Simulation summary

[DFT (r2SCAN)] Hf3TiC2Sb2 (P3m1): real part of the dielectric constant at a wavelength of 633 nm = -5.0, imaginary dielectric function ε_2(633 nm) = 16
[DFT (r2SCAN)] Ag4Zn (Immm): real part of the dielectric constant at a wavelength of 633 nm = -17, imaginary dielectric function ε_2(633 nm) = 3.8
[DFT (r2SCAN)] Ru2Rh4Pd (R-3m): real part of the dielectric constant at a wavelength of 633 nm = -34, imaginary dielectric function ε_2(633 nm) = 35
[DFT (r2SCAN)] Ag2InAl2 (P4/mbm): real part of the dielectric constant at a wavelength of 633 nm = -26, imaginary dielectric function ε_2(633 nm) = 30
[DFT (r2SCAN)] MgCu2-type NpNi2: real part of the dielectric constant at a wavelength of 633 nm = -0.22, imaginary dielectric function ε_2(633 nm) = 27
[DFT (r2SCAN)] LaAlSi (P-6m2): real part of the dielectric constant at a wavelength of 633 nm = -2.9, imaginary dielectric function ε_2(633 nm) = 12
[DFT (r2SCAN)] Mg2ZnGa (P4/mmm): real part of the dielectric constant at a wavelength of 633 nm = -19, imaginary dielectric function ε_2(633 nm) = 12
[DFT (r2SCAN)] Ag4Sb (I4/m): real part of the dielectric constant at a wavelength of 633 nm = -9.6, imaginary dielectric function ε_2(633 nm) = 23
[DFT (r2SCAN)] Sc2CoAu (P4/mmm): real part of the dielectric constant at a wavelength of 633 nm = 2.2, imaginary dielectric function ε_2(633 nm) = 12
[DFT (r2SCAN)] Ca4SiP (P4/mmm): real part of the dielectric constant at a wavelength of 633 nm = 8.3, imaginary dielectric function ε_2(633 nm) = 4.4
[DFT (r2SCAN)] Zr5NbRu6 (Immm): real part of the dielectric constant at a wavelength of 633 nm = 5.9, imaginary dielectric function ε_2(633 nm) = 24
[DFT (r2SCAN)] Sr3MgPt3 (Cmcm): real part of the dielectric constant at a wavelength of 633 nm = -3.4, imaginary dielectric function ε_2(633 nm) = 10
[DFT (r2SCAN)] Nb4BBi2 (I4/m): real part of the dielectric constant at a wavelength of 633 nm = 5.7, imaginary dielectric function ε_2(633 nm) = 29
[DFT (r2SCAN)] SrNiZn (C2/m): real part of the dielectric constant at a wavelength of 633 nm = -2.9, imaginary dielectric function ε_2(633 nm) = 16
[DFT (r2SCAN)] In3Ga3Bi (R-3): real part of the dielectric constant at a wavelength of 633 nm = -35, imaginary dielectric function ε_2(633 nm) = 28
[r²SCAN+rVV10] FrKPo4 (P4/mmm): real part of the dielectric constant at a wavelength of 633 nm = -7.8, imaginary dielectric function ε_2(633 nm) = 0.70
[DFT (r2SCAN)] La5Zr3N8 (R-3m): real part of the dielectric constant at a wavelength of 633 nm = 2.3, imaginary dielectric function ε_2(633 nm) = 1.8
[DFT (r2SCAN)] LuNi4Au (F-43m): real part of the dielectric constant at a wavelength of 633 nm = -11, imaginary dielectric function ε_2(633 nm) = 24
[DFT (r2SCAN)] Au2InSb (Pm): real part of the dielectric constant at a wavelength of 633 nm = -25, imaginary dielectric function ε_2(633 nm) = 21